DFT results

At the r2SCAN level, YPd2 [Fd-3m] shows a K_0 of 131 GPa.

According to PET-OMAD-S (machine-learned potential), InAl2N3 [P3m1] has a K_0 of 170 GPa.

At the r2SCAN level, rhombohedral KSb(BO3)2 [R-3c] shows a K_0 of 65 GPa.

At the r2SCAN+rVV10 level, orthorhombic GdNiCuZnGa2 [Cmcm] shows a K_0 of 104 GPa.

At the PBE level, rocksalt SrSe shows a K_0 of 41 GPa. In experiments on it, the bulk modulus is 45 GPa.

According to PBEsol, B27 TiSi has a K_0 of 156 GPa.

At the MACE-MPA-0 (machine-learned potential) level, tetragonal ordered PtGe0.5Si0.5 [P4mm] shows a K_0 of 179 GPa.

According to PET-OMAD-S (machine-learned potential), NbRuSb half-Heusler has a K_0 of 167 GPa.